Calculated properties

Within r2SCAN0, spinel MnFe₂O₄ in Fd3̄m, no. 227 is found to have a net magnetization of 0.71 Bohr magnetons per atom. When it is measured, the saturation moment per atom is 0.657 μB (spinel).

NaNiGaF₆ in P4₂nm, no. 102 was studied in r2SCAN+U, where its net magnetization equals 0.00 Bohr magnetons per atom.

Sr2ZrSe4 in Pnma was studied in r²SCAN, where its net magnetization equals 0.00 Bohr magnetons per atom.

Within r²SCAN, V5Sn in Cmmm is found to have a net magnetization of 0.00 Bohr magnetons per atom.

Cr₃NbHf₂N₆ in P3m1, no. 156 was studied in HSE, where its net magnetization equals 0.66 Bohr magnetons per atom.

TlCoCl₃ in P6₃/mmc, no. 194 (90° spiral spin structure) was studied in GGA-PBEsol, where its net magnetization equals 0.00 Bohr magnetons per atom.

V2MnFe in P4/mmm was studied in r²SCAN, where its net magnetization equals 0.25 Bohr magnetons per atom.

MoAgSi2 in P4mm was studied in r²SCAN (remark: the magnetic order is undecided), where its net magnetization equals 0.06 Bohr magnetons per atom.